r2SCAN+U+rVV10 run on Mn5CrO12 (C2/m) finished: magnetisation = 1.05 T
r2SCAN+U run on Mg6CrO8 (Fm-3m) finished: magnetisation = 0.16 T
r2SCAN+U run on RhNiCsF6 (P312) finished: magnetisation = 0.14 T
DFT-r2SCAN run on AlInSc3 (Cmcm) finished: magnetisation = 0.017 T, spin polarisation at Fermi level = -19 %